DFT results

DFT (r2SCAN) gives orthorhombic CaFeGa4 in Pmma a convex hull distance ΔE_hull of 97 meV/atom, an E_coh per atom of 3.29 eV/atom, a N(E_F) of 0.29 per eV per atom, a Sommerfeld constant without mass enhancement of 4.14 mJ/(mol K²) and a density ρ of 5.93 g/cm3.

DFT (r2SCAN) gives tetragonal La2Ni2Ga in P4/mbm a convex hull distance ΔE_hull of 64 meV/atom, an E_coh per atom of 4.41 eV/atom, a N(E_F) of 0.69 per eV per atom, a Sommerfeld constant without mass enhancement of 8.15 mJ/(mol K²) and a density ρ of 7.30 g/cm3.

DFT (r2SCAN) gives trigonal Ag6SbO6 in P-31c a convex hull distance ΔE_hull of 0.0 meV/atom, an E_coh per atom of 3.37 eV/atom, a N(E_F) of 0.34 per eV per atom, a Sommerfeld constant without mass enhancement of 10.4 mJ/(mol K²), a density ρ of 7.80 g/cm3 and a heat of formation with spin-orbit effects included of -0.540 eV/atom.

DFT (r2SCAN) gives trigonal Pd25Ge9 in P-3 a convex hull distance ΔE_hull of 15 meV/atom, an E_coh per atom of 4.48 eV/atom, a N(E_F) of 0.38 per eV per atom, a Sommerfeld constant without mass enhancement of 30.6 mJ/(mol K²) and a density ρ of 10.88 g/cm3.

DFT (r2SCAN) gives monoclinic In3Ga2Sn4 in C2/c a convex hull distance ΔE_hull of 101 meV/atom, an E_coh per atom of 2.78 eV/atom, a N(E_F) of 0.36 per eV per atom, a Sommerfeld constant without mass enhancement of 7.65 mJ/(mol K²), a density ρ of 6.68 g/cm3 and a heat of formation with spin-orbit effects included of 0.102 eV/atom.

DFT (r2SCAN) predicts that tetragonal La2Pt6GaB in I4mm has a convex hull distance ΔE_hull of 37 meV/atom, an E_coh per atom of 6.07 eV/atom, a N(E_F) of 0.15 per eV per atom, a Sommerfeld constant without mass enhancement of 3.5 mJ/(mol K²), a density ρ of 13.9 g/cm3 and a heat of formation with spin-orbit effects included of -0.932 eV/atom.

DFT (r2SCAN) gives UZrRh6 in P4/mmm a convex hull distance ΔE_hull of 0.0 meV/atom, an E_coh per atom of 6.23 eV/atom, a N(E_F) of 0.66 per eV per atom, a Sommerfeld constant without mass enhancement of 12.40 mJ/(mol K²), a density ρ of 12.69 g/cm3 and a heat of formation with spin-orbit effects included of -0.784 eV/atom.

DFT (r2SCAN) predicts that rhombohedral RuRhPd2 in R3m has a convex hull distance ΔE_hull of 70 meV/atom, an E_coh per atom of 4.92 eV/atom, a N(E_F) of 1.45 per eV per atom, a Sommerfeld constant without mass enhancement of 13.64 mJ/(mol K²) and a density ρ of 12.13 g/cm3.

DFT (r2SCAN) predicts that orthorhombic La3PdN in Pnma has a convex hull distance ΔE_hull of 0.0 meV/atom, an E_coh per atom of 5.11 eV/atom, a N(E_F) of 0.86 per eV per atom, a Sommerfeld constant without mass enhancement of 10.15 mJ/(mol K²) and a density ρ of 7.16 g/cm3.

DFT (r2SCAN) gives tetragonal La2CuZnAl6 in P4mm a convex hull distance ΔE_hull of 0.0 meV/atom, an E_coh per atom of 3.98 eV/atom, a N(E_F) of 0.19 per eV per atom, a Sommerfeld constant without mass enhancement of 4.5 mJ/(mol K²) and a density ρ of 4.74 g/cm3.

DFT (r2SCAN) gives orthorhombic Ca3Ga2Si in Pnma a convex hull distance ΔE_hull of 82 meV/atom, an E_coh per atom of 3.26 eV/atom, a N(E_F) of 0.61 per eV per atom, a Sommerfeld constant without mass enhancement of 8.58 mJ/(mol K²) and a density ρ of 3.08 g/cm3.

DFT (r2SCAN) predicts that orthorhombic SrPtAl3 in Pnma has a convex hull distance ΔE_hull of 76 meV/atom, an E_coh per atom of 4.37 eV/atom, a N(E_F) of 0.33 per eV per atom, a Sommerfeld constant without mass enhancement of 3.85 mJ/(mol K²), a density ρ of 5.90 g/cm3 and a heat of formation with spin-orbit effects included of -0.714 eV/atom.